Simulation summary

crystal, symmetry, method, result
AlB4P5, "Cm, #8", GFN1-xTB (tight binding), conventional cell volume 273.4 Å³; number of formula units Z 2
CaMgAl4, "F-43m, #216", mBEEF, conventional cell volume 480.6 Å³; number of atoms in the cell 24